27R-silicon carbide in No. 160 (-1.5% [1-100] uniaxial strain) was studied in hybrid DFT (HSE06), where its average strain perpendicular to the loading direction equals 0.227 %.

Within DFT (r2SCAN), GeSiC in P3m1 (-3% uniaxial strain along [0001]) is found to have an average strain perpendicular to the loading direction of 1.151 %.